Simulation summary

formula	symmetry	system	method	remark	result
AlGaCu2Se2S2	C2, no. 5	-	r²SCAN	-	shear modulus G 34.9 GPa; modulus of elasticity 91.2 GPa; Poisson coefficient 0.31; mass density 4.62 g/cc; K 78.4 GPa; Ranganathan–Ostoja-Starzewski anisotropy index 0.80
Sc5As2S	Pnma, no. 62	-	r²SCAN	-	elastic stiffness constant C11 163 GPa; elastic stiffness constant C12 75.2 GPa; elastic stiffness constant C13 43.1 GPa; elastic stiffness constant C22 170 GPa; elastic stiffness constant C23 75.4 GPa; elastic stiffness constant C33 148 GPa
FeC6H2O4N2·2H2O	P-1, no. 2	-	r2SCAN+rVV10	-	energy above hull (E_hull) 147 meV per atom; cohesive energy (E_coh) 5.08 eV atom⁻¹; mass density 2.24 g/cc
Fe(C4H4N8)(SCN)2·2H2O	P-1, no. 2	n-type conduction	r2SCAN + spin-orbit coupling	The undoped crystal's own electrons and holes change the coefficient by 10 μV/K or more up to 10¹⁹ per cm³ at 600 K and up to 10²⁰ at 900 K, and the second set's often at heavier doping and lower temperature too. Those values hang on the gap, and on giving electrons and holes the same relaxation time. r2SCAN usually makes a gap too narrow; The electrons are so heavy that they may hop rather than move in bands, which the calculation assumes	S at carrier concentration 1e+18 cm⁻³ and T = 300 K -702 μV K⁻¹; S at carrier concentration 1e+19 cm⁻³ and T = 300 K -504 μV K⁻¹; S at carrier concentration 1e+20 cm⁻³ and T = 300 K -307 μV K⁻¹; S at carrier concentration 1e+21 cm⁻³ and T = 300 K -114 μV K⁻¹
W2Se3S	P-6m2	-	r2SCAN+rVV10	-	shear modulus G 39.4 GPa; modulus of elasticity 95.2 GPa; Poisson coefficient 0.21; mass density 8.81 g/cc; K 39.7 GPa; Ranganathan–Ostoja-Starzewski anisotropy index 4.9
Y3AgIn5	P-62m	-	r²SCAN	-	Bader volume averaged over Y sites 18.1 Å3; Bader volume averaged over Ag sites 24.1 Å3; Bader volume averaged over In sites 28.7 Å3
Ca5Ge2As6	Pbam, no. 55	-	r²SCAN	-	m*_DOS (electrons) 0.19 m_e; NC (300 K) 2e+18 cm⁻³; CB1–CB2 separation 0.18 eV; effective mass of a hole (m*h) 0.42 m_e; valence band DOS mass 1.4 m_e; valence band effective density of states Nv at room temperature 4.1e+19 cm⁻³
Hf3Si2	P4/mbm, no. 127	-1% (001) biaxial strain	PET-OMat-S (machine-learned potential)	without LO-TO splitting	highest-frequency Γ mode without LO–TO splitting 421 cm^-1